First-principles data

compound	space group	method	result
YAgBr2Cl2	Cmmm	HSEsol	volume of the conventional unit cell (12 atoms) 350.5 Å³; volume per atom 29.21 Å³
Pd2Ge3	P6_3/mmc	r²SCAN	volume of the conventional unit cell 175.9 Å³; number of atoms in the cell 10; volume per atom 17.59 Å³
Ti3Fe2Pd	P4/mmm	GAM	volume of the conventional unit cell (Z = 1) 83.47 Å³
Sn3SSeTe	C2	PET-OMAD-S (machine-learned potential)	volume of the conventional unit cell 323.8 Å³; number of atoms in the cell 12
GaInAsSb	P3m1	GGA-PBEsol	volume of the conventional unit cell (12 atoms) 341.0 Å³
SbS	P-3m1	rVV10	volume of the conventional unit cell 317.0 Å³; number of formula units Z 6
In2Al5AsSb4P2	Cm	PET-MAD-S 1.6 (machine-learned potential)	volume of the conventional unit cell 756.4 Å³; number of atoms in the cell 28
spinel LiV2O4	-	r²SCAN	volume of the conventional unit cell 553.3 Å³; number of atoms in the cell 56